formula, symmetry, functional, result
AuLiSe, "Cmcm, No. 63", r2SCAN, unit cell volume (12 atoms) 297.1 Å³
Sn2Ni3Sb, "P6/mmm, No. 191", r2SCAN, unit cell volume (6 atoms) 102.8 Å³
Nb6C5As, "P-31m, No. 162", r2SCAN, unit cell volume (Z = 1) 147.8 Å³
ZnAu6Mn, "C2/m, No. 12", MACE-MPA-0 (machine-learned potential), unit cell volume 277.2 Å³; number of atoms in the cell 16
BeK2Rb2AsP, "R3m, No. 160", r2SCAN, "unit cell volume (hexagonal axes, 21 atoms) 744.9 Å³; volume per atom 35.47 Å³"
Rh4As4Te3Se, R3, r2SCAN, "unit cell volume (hexagonal axes, 36 atoms) 698.2 Å³"
CoTiLiGe, "F-43m, No. 216", r2SCAN, unit cell volume (Z = 4) 193.6 Å³
SiSbSe3, "R-3, No. 148", optB88-vdW, "unit cell volume (hexagonal axes, 30 atoms) 808.6 Å³"
TiB (titanium monoboride), "Pnma, No. 62", PET-MAD-S 1.6 (machine-learned potential), unit cell volume (Z = 4) 85.12 Å³
ZnS2 (zinc disulfide), "Pa-3, No. 205", r2SCAN, unit cell volume (12 atoms) 210.6 Å³
Ti4Cu2Co, "R-3m, No. 166", r2SCAN, "unit cell volume (hexagonal axes, 21 atoms) 311.1 Å³"
ZB indium(III) phosphide, -, TPSS, unit cell volume (8 atoms) 210.7 Å³
CuAg2Li3, "Amm2, No. 38", r2SCAN, unit cell volume (Z = 2) 182.3 Å³
Mg3LiTlO4, "Cm, No. 8", r2SCAN, unit cell volume 227.0 Å³; number of atoms in the cell 18
BiSb (bismuth antimonide), "R3m, No. 160", PET-OMAD-S (machine-learned potential), "unit cell volume (hexagonal axes, Z = 3) 193.4 Å³"
LuH2O2Cl, "P2_1/m, No. 11", PBEsol, unit cell volume 133.9 Å³; number of formula units Z 2; volume per atom 11.16 Å³
SnO (stannous oxide), "Pca2_1, No. 29", LDA+U, unit cell volume (Z = 4) 140.5 Å³
FeCa3O4, "R-3m, No. 166", r2SCAN+U, "unit cell volume (hexagonal axes, 24 atoms) 305.3 Å³"
Ta2CCl2, "R-3m, No. 166", r2SCAN+rVV10, unit cell volume (hexagonal axes) 234.6 Å³; number of atoms in the cell 15
Cd2SnGeP2Bi2, "C2, No. 5", vdW-DF-C09, unit cell volume 472.5 Å³; number of formula units Z 2
PtCu2Ru3Zr3Sc3, "Imm2, No. 44", r2SCAN, unit cell volume 411.6 Å³; number of atoms in the cell 24
CaPt5As2, Immm, r2SCAN, unit cell volume 281.9 Å³; number of atoms in the cell 16; volume per atom 17.62 Å³
Sn2Ge3C, Imm2, LDA, unit cell volume (Z = 2) 251.1 Å³
CaSr2Br6, "C2/m, No. 12", r2SCAN+D3(BJ), unit cell volume 610.4 Å³; number of formula units Z 2
WPd6In, P4/mmm, PET-OMat-S (machine-learned potential), unit cell volume 126.5 Å³; number of formula units Z 1; volume per atom 15.81 Å³
Au4Ta2NbZr3, "Amm2, No. 38", HSE12, unit cell volume (20 atoms) 377.7 Å³
Al2Cu4NbTi, "Pmm2, No. 25", SevenNet-l3i5 (machine-learned potential), unit cell volume (Z = 1) 113.7 Å³
GaAgSc, "P-6m2, No. 187", LDA, unit cell volume 51.61 Å³; number of formula units Z 1
CdCuKS2, "I-4m2, No. 119", PBEsol, unit cell volume (Z = 2) 214.5 Å³
SrBa2Ge6, "Immm, No. 71", r2SCAN, unit cell volume 551.0 Å³; number of formula units Z 2
TaTi2C3, "Immm, No. 71", r2SCAN, unit cell volume 125.8 Å³; number of formula units Z 2
Cu2AgAsTe3S, "Cm, No. 8", PBEsol, unit cell volume 399.2 Å³; number of atoms in the cell 16